[r²SCAN] VZnSn4 in P4/mcc: Fermi-level density of states = 0.52 per eV per atom